DFT results

crystal; space group; method; reflectance dip wavelength [nm]; reflectance at the dip [%]
orthorhombic ScIrH3; Cmcm; r2SCAN; 540; 34
tetragonal Cr2MnNi9; P4/mmm; r2SCAN; 690; 53